Calculated properties

[r²SCAN+rVV10] CuSnP (Pnma, orthorhombic): crystal density = 6.01 g/cm^3, energy relative to competing phases = 82 meV/atom, E_coh = 3.73 eV/atom, DOS at the Fermi level = 0.06 per eV per atom
[DFT (r2SCAN)] CaVC (P1̄, triclinic): crystal density = 2.73 g/cm^3, energy relative to competing phases = 191 meV/atom, E_coh = 5.03 eV/atom
[r²SCAN+rVV10] Te₀.₅₆Ge₀.₂₆Se₀.₁₈ glass (remark: a learned potential made the glass): mass per unit volume = 5.149 g/cm^3, Young's modulus E = 19.055 GPa, average number of nearest neighbors per atom = 2.577, mean bond distance = 2.611 Å, E_form = 0.001 eV/atom
[DFT (r2SCAN)] Hf2Zr2FeCoNi2 (Amm2), 2 + 2 superlattice: crystal density = 10.01 g/cm^3, mean nearest-neighbour distance = 2.636 Å, lattice parameter along the a axis = 16.48 Å, unit-cell edge length b = 3.213 Å, unit-cell edge length c = 9.673 Å, average distance from Co to its 9 nearest neighbors = 2.664 Å
[DFT (r2SCAN)] MgHf₂ZrN₄ (P4/mmm, tetragonal): crystal density = 9.61 g/cm^3, energy relative to competing phases = 4 meV/atom, E_coh = 6.73 eV/atom, DOS at the Fermi level = 0.15 per eV per atom
[r²SCAN+U] Ca7Fe8BTe8O48 (P1): crystal density = 4.60 g/cm^3, energy relative to competing phases = 69 meV/atom
[r²SCAN+rVV10] V₆GaAs (F4₁32, cubic): crystal density = 7.10 g/cm^3, energy relative to competing phases = 28 meV/atom, E_coh = 4.83 eV/atom, DOS at the Fermi level = 1.34 per eV per atom
[DFT (r2SCAN)] Na5Ba4SrMg5Ga5Se20 (I-4): crystal density = 4.28 g/cm^3, energy relative to competing phases = 28 meV/atom, E_coh = 3.68 eV/atom
[DFT (r2SCAN)] Ba₂O₅I (C2, monoclinic): crystal density = 4.746 g/cm^3, unit-cell edge length b = 5.075 Å, β (conventional cell) = 121.7 °, average distance from the Ba site to its 6 nearest neighbors = 2.703 Å
[DFT (r2SCAN)] BaCuAuGe₂ (I4̄m2, tetragonal): crystal density = 8.39 g/cm^3
[r²SCAN+rVV10] S₀.₃₇Sb₀.₂₉Ge₀.₂₈Si₀.₀₆ glass (remark: a learned potential made the glass): mass per unit volume = 4.264 g/cm^3, Young's modulus E = 30.957 GPa, average number of nearest neighbors per atom = 2.987, mean bond distance = 2.493 Å, E_form = -0.142 eV/atom
[r²SCAN+rVV10] Pb₄SnTe₅ (R3̄m, rhombohedral): crystal density = 7.81 g/cm^3, energy relative to competing phases = 3 meV/atom, E_coh = 3.29 eV/atom